YSc2S3 (P-3m1); r2SCAN; average volume per atom 18.8 Å3/atom
AgCuSn (I4/mmm); PBEsol; average volume per atom 17.8 Å3/atom